First-principles data

compound; symmetry; functional; conventional cell volume (8 atoms) [Å³]
SnNb4SiC2; P-6m2, no. 187; DFT-r2SCAN; 119.3